Computed values

Q: What does r2SCAN+rVV10 give for C3H4LiN7O (space group P-1)?
A: The C24 is 2.7 GPa, the C25 is 2.1 GPa, the C26 is -10.9 GPa, the C34 is 8.0 GPa, the C35 is 16.4 GPa and the C36 is -7.0 GPa.

Q: What does r2SCAN shifted to the HSE06 gap give for HfOS (space group P4/nmm)?
A: The calculated E_onset − Eg is 0.82 eV, the threshold energy for direct absorption of 10 per micrometer is 3.66 eV, the direct optical absorption coefficient α at λ = 589 nm is 0.070 per μm and the limiting efficiency of a 0.5-micrometre-thick solar cell based on the direct absorption spectrum is 8.6 %.

Q: What does r2SCAN+rVV10 give for RbCuPuCl5 (space group C2/c)?
A: The V/N is 29 Å³/atom.

Q: What does r2SCAN + spin-orbit coupling give for positive charge carriers (holes) in ErCl3 (space group C2/m)?
A: The thermopower at 300 K for a doping level of 1e+18 cm⁻³ is 621 uV/K, the thermopower at 300 K for a doping level of 1e+19 cm⁻³ is 423 uV/K, the thermopower at 300 K for a doping level of 1e+20 cm⁻³ is 232 uV/K and the thermopower at 300 K for a doping level of 1e+21 cm⁻³ is 83 uV/K.

Task: estimate the r2SCAN result for SrZn2N2 (space group P-3m1) (temp. 300 K).
Answer: intragranular κ_lat along the a axis (grain size 100 nm) 5.7 W m-1 K-1, lattice contribution to the thermal conductivity along b within one grain of size 100 nm 5.7 W m-1 K-1 and phonon thermal conductivity in the c direction inside one 100 nm grain 6.3 W m-1 K-1

Task: estimate the r2SCAN+rVV10 result for amorphous Se56Te38Ge6.
Answer: volumetric mass density 4.885 g/cm3, Young's modulus 14.823 GPa, average atomic coordination 2.220 and average distance between bonded atoms 2.548 angstrom

Task: estimate the r2SCAN+rVV10 result for MgAg(100)/tetragonal ZrO2(001) (remark: this method failed a lab check: work of separation).
Answer: interface separation energy 1.20 J/m²

Q: What does r2SCAN give for Y2Cu3Al (space group P63/mmc)?
A: The 4d-projected local density of states at the Fermi level per eV per yttrium atom is 0.75, the 3d-projected local density of states at the Fermi level per eV per copper atom is 0.091 and the 3p-projected local density of states at the Fermi level per eV per aluminum atom is 0.36.

Q: What does r2SCAN+rVV10 with HSE06 band edges give for As on Se's site in SbSe2 (space group C2/m) (site 4i at 0.39 0 0.93, in the growth that favours it most)?
A: The E_form (EF at midgap) is 0.84 eV.

Q: What does r2SCAN+rVV10 give for La3AuTe2 (space group C2/m) (remark: metallic, and in good metals electrons carry most of the heat)?
A: The K/G is 2.86, the longitudinal wave speed cL is 3.40 km s⁻¹, the shear wave velocity is 1.66 km s⁻¹, the average elastic wave velocity vm is 1.87 km s⁻¹, the Debye temperature θD is 174 K and the κph,min is 0.37 W m-1 K-1.

Q: What does r2SCAN with HSE06 band edges give for a-HfO2 with an AuIr overlayer (remark: a learned potential made the glass; doubtful)?
A: The barrier height ΦBp is 3.163 eV.

Task: estimate the r2SCAN result for KIn(TeO3)2 (space group Pnma).
Answer: vibrational Helmholtz energy A_vib at 50 K 57 meV atom⁻¹, vibrational Helmholtz energy A_vib at 100 K 54 meV atom⁻¹, vibrational Helmholtz energy A_vib at 200 K 40 meV atom⁻¹, vibrational Helmholtz energy A_vib at 298 K 18 meV atom⁻¹, vibrational Helmholtz energy A_vib at 600 K -88 meV atom⁻¹ and vibrational Helmholtz energy A_vib at 1000 K -285 meV atom⁻¹

Task: estimate the r2SCAN result for PaNbO5 (space group P2221).
Answer: electric field gradient Vzz at Pa -11.9 ×10²¹ V/m², asymmetry parameter of the electric field gradient at Pa 0.47, electric field gradient Vzz at Nb -5.56 ×10²¹ V/m², asymmetry parameter of the electric field gradient at Nb 0.22, modulus of the niobium nuclear quadrupole coupling e²Qq/h 43.0 MHz and highest nuclear quadrupole resonance frequency of niobium 7.14 MHz

Q: What does r2SCAN give for HfPd2Zn (space group P4/mmm)?
A: The electric field gradient Vzz at Hf is 2.55 ×10²¹ V/m², the asymmetry parameter of the electric field gradient at Hf is 0.00, the modulus of the hafnium nuclear quadrupole coupling e²Qq/h is 208 MHz, the highest nuclear quadrupole resonance frequency of hafnium is 44.6 MHz, the electric field gradient Vzz at Pd is -2.99 ×10²¹ V/m² and the asymmetry parameter of the electric field gradient at Pd is 0.00.

Task: estimate the r2SCAN+rVV10 result for Rb2SiTeSeS (space group C2/m).
Answer: electric field gradient Vzz at Si -2.46 ×10²¹ V/m², asymmetry parameter of the electric field gradient at Si 0.84, electric field gradient Vzz at Te 51.1 ×10²¹ V/m², asymmetry parameter of the electric field gradient at Te 0.12, electric field gradient Vzz at Se 30.0 ×10²¹ V/m² and asymmetry parameter of the electric field gradient at Se 0.15

Q: What does r2SCAN+rVV10 give for Ba3As14(011) surface (space group P21/c) (As termination above a half layer of As, Ba, As, As and 2 As)?
A: The calculated surface band gap is 1.18 eV.

Q: What does r2SCAN give for Fe2Am2O3Se2 (space group I4/mmm)?
A: The local magnetic moment on Fe is -3.32 Bohr magnetons, the local magnetic moment on Am is 5.46 Bohr magnetons and the local magnetic moment on Se is -0.20 Bohr magnetons.

Task: estimate the r2SCAN+rVV10 result for Sc3Ge6SbTe12 (space group P-1).
Answer: ΔHf -0.5 eV per atom

Task: estimate the r2SCAN result for Ti3NbCo2 (space group P4/mmm) (remark: metallic, and in good metals electrons carry most of the heat).
Answer: K/G 2.31, longitudinal wave speed cL 6.02 km s⁻¹, shear wave velocity 3.16 km s⁻¹, average elastic wave velocity vm 3.53 km s⁻¹, Debye temperature θD 428 K and κph,min 1.1 W m-1 K-1

Task: estimate the r2SCAN+rVV10 with HSE06 band edges result for Zr on Tm's site in CsTmZnTe3 (space group Cmcm) (in the growth that favours it most).
Answer: E_form (EF at midgap) 0.29 eV

Q: What does HSE06 give for Tl2CuCdBr6 (space group I4/m)?
A: The calculated VBM–CBM gap is 1.7 eV.

Task: estimate the HSE06+D3 result for Mo3Po2S4 (space group Cmcm).
Answer: ΔHf -0.7 eV per atom

Task: estimate the r2SCAN result for Pd6Ga (space group R-3).
Answer: ΔHf -0.2 eV per atom

Task: estimate the r2SCAN result for MgTi2O2(PO4)2 (space group P21/c).
Answer: percent expansion of the a axis for 1% volume expansion 0.19, percentage b-axis strain at 1% volumetric strain 0.43 and linear strain along c (%) per 1% increase in volume 0.49